Calculated properties

non-crystalline boron-carbon-nitrogen-hydrogen (19 at.% B, 61 at.% C, 8 at.% N and 12 at.% H, 2.647 g/cc)
functional: r2SCAN+rVV10
remark: a learned potential made the glass; the glass is under strong stress
pressure in the simulation cell: 13.0 GPa

non-crystalline Si0.65N0.3O0.05 (2.504 g/cc)
functional: r2SCAN+rVV10
remark: a learned potential made the glass
pressure in the simulation cell: -1.9 GPa

non-crystalline boron-carbon-hydrogen (42 at.% B, 48 at.% C and 10 at.% H, 1.727 g/cc)
functional: r2SCAN+rVV10
remark: a learned potential made the glass
pressure in the simulation cell: -4.3 GPa